DFT results

Compound & Symmetry & Case & Functional & Near-Fermi-level density of states (DOS, window half-width ≈ 0.2 eV) [states/eV per atom] \\
\hline
Ni$_4$SbSn & P4mm & - & DFT (LDA) & 0.661 \\
V$_4$W$_5$(010) & C2/m & 8.6 Å thick layer & hybrid DFT (HSE06) & 0.684 \\